Computed values

DFT (r2SCAN) gives Mg6HfS8 (210) in Fm-3m, #225 (terminated by HfS2 (out of Mg2HfS4) over Mg4S4, from the bulk band edges) a surface electron affinity (EA) of 3.32 eV.

r2SCAN+rVV10 predicts that the (0001) surface of CsGdS2 in R-3m (ending in half a plane of Cs over S, from the bulk band edges) has a surface electron affinity (EA) of -0.48 eV.

r2SCAN+U predicts that Fe2BP3O12 (10-11) in P63/m, #176 (terminated by O (out of FePO2) over O, FePO (out of FePO2) and O, from the bulk band edges) has a surface electron affinity (EA) of 4.88 eV.

r2SCAN+rVV10 predicts that FeBi2F8 (010) in C2/m, #12 (11.0 Å thick) has a surface electron affinity (EA) of 3.43 eV.

DFT (r2SCAN) predicts that the (01-12) surface of MgSnF6 in R-3 (ending in half a plane of F over 2 F and MgSn, from the bulk band edges) has a surface electron affinity (EA) of 5.07 eV.

hybrid DFT (HSE06) gives C4H6Mn2O6 (010) in P21/c, #14 (terminated by O (out of H2O) over 2 H (out of H2O), O, C, Mn, C, HO, HO, C, Mn, C, O, H2O, H2O and O, from the bulk band edges) a surface electron affinity (EA) of 0.90 eV.

hybrid DFT (HSE06) predicts that C13H13AgN4O3S (-111) in P-1, #2 (terminated by H (out of C2H) over O (out of OH), a half layer of C2H2, H (out of OH), 2 C (out of C2H) and H, from the bulk band edges) has a surface electron affinity (EA) of 3.10 eV.

hybrid DFT (HSE06) gives TiFeRhAl (100) in F-43m, #216 (terminated by a half layer of FeRh over TiAl, from the bulk band edges) a surface electron affinity (EA) of 2.46 eV.

r2SCAN+D3(BJ)-ATM predicts that a neutral tellurium vacancy defect (VTe) in a sheet of ordered MoSe1.5Te0.5 (36-site supercell) (remark: doubtful) has an electron affinity (EA) of 4.57 eV.

hybrid DFT (HSE06) predicts that CaB2O4-I (001) (terminated by O over B, from the bulk band edges) has a surface electron affinity (EA) of 0.21 eV.

hybrid DFT (HSE06) gives TaWO5 (11-2) in C2/c, #15 (terminated by O over O, O and Ta2W2O4, from the bulk band edges) a surface electron affinity (EA) of 5.19 eV.

hybrid DFT (HSE06) predicts that Na3AlH6 (100) in Fm-3m, #225 (terminated by NaAlH4 over H, from the bulk band edges) has a surface electron affinity (EA) of 0.92 eV.

hybrid DFT (HSE06) gives the (001) surface of Rh2MoO6 in P42/mnm (4.5 Å film) (remark: doubtful) a surface electron affinity (EA) of 4.31 eV.

r2SCAN+rVV10 gives C5H10CuO6 (001) in P21, #4 (terminated by O over 2 H, from the bulk band edges) a surface electron affinity (EA) of 4.66 eV.

hybrid DFT (HSE06) predicts that the (001) surface of tetragonal Ruddlesden-Popper Sr3Hf2O7 in I4/mmm (ending in O over Sr, from the bulk band edges) has a surface electron affinity (EA) of 0.00 eV.

r2SCAN+rVV10 gives BaCu2Te2 (001) in Pnma, #62 (terminated by Ba over Te, from the bulk band edges) a surface electron affinity (EA) of 2.28 eV.